* Eu2YbWO6 (C2/m, #12): r²SCAN+U shortest W–O bond length 1.93 Å, shortest Yb–O bond length 2.22 Å, shortest Eu–O bond length 2.47 Å
* ScPd4Sn (C2/m, #12): r²SCAN mean atoms-in-molecules (AIM) basin volume for Sc 10.0 Å3, mean atoms-in-molecules (AIM) basin volume for Pd 18.0 Å3, mean atoms-in-molecules (AIM) basin volume for Sn 16.9 Å3
* K2Co2Si2O7(O2) (P-1, #2): r²SCAN mass per unit volume 2.89 g/cm^3, energy of cohesion 5.02 eV atom⁻¹
* ZrTaB4(10-17) (R-3m, #166): r²SCAN specific surface energy 3.1 J m⁻²
* Ba2C3 (Pnnm, #58), substitutional N impurity at the C site (N_C): a hydrogen-like model (on r²SCAN's band mass) (remark: a hydrogen-like estimate) donor level below the CBM 0.06 eV, min(ET − EV, EC − ET) for the deepest defect level 0.06 eV
* Zr3Mg/a-HfO2 gate stack: r²SCAN (remark: a learned potential made the glass; this method failed a lab check: effective work function on HfO₂) gate electrode EWF 3.393 eV
* CaTiIr2Ga (I-4m2, #119): r²SCAN average interband ε₂ between 800 and 2500 nm 28
* MnTi3S6 (R-3, #148): r²SCAN B/G 1.28, longitudinal sound velocity 5.71 km/s, transverse sound velocity 3.53 km/s, mean sound speed 3.90 km/s, Debye temp. 440 K, lower limit of lattice thermal conductivity 1.0 W m⁻¹ K⁻¹
* Re2RhPt8 (C2/m, #12), Ne in an interstitial position (Ne_i): r²SCAN single-atom neon binding energy in the host -7.83 eV, ΔV_rel(Ne_i) 20.5 Å3, M_tot(host cell + one Ne atom) − M_tot(host cell) 0.00 Bohr magnetons
* Y12Fe6Zn (Im-3, #204): r²SCAN NN Fe–Fe separation 2.19 Å, shortest Y–Fe bond length 2.78 Å, shortest Y–Zn bond length 3.44 Å
* Ru3As2 (P-3m1): HSE06 lowest optical-branch frequency at the BZ center (negative for an imaginary mode) 132.5 1/cm
* Cd4TeSe2S (I-42m), F on Se's site, in the growth that favours it most: r²SCAN+rVV10 with HSE06 band edges (remark: further charges may be stable) defect formation energy ΔHD,q (q = +1, EF = EV) 0.00 eV, defect formation energy ΔHD,q (q = -1, EF = EV) 2.98 eV
* Pb5HgS6 (C2/m, #12): vdW-DF2 calculated Eg (direct) 1.121 eV
* PdNi2AgSn2 (Cmmm, #65): PBEsol lowest optical-branch frequency at the BZ center (negative for an imaginary mode) 30.59 1/cm
* L10 CuAu (P4/mmm), (001) surface, ending in Au over Cu: r²SCAN E_vac − EF 4.9 eV
* Ca6AuSb2, slab model of the (10-10) surface, ca. 14 Å thick, in the ordered crystal's own setting, outermost Ca sites occupied by Ba: r²SCAN E_vac − EF 1.8 eV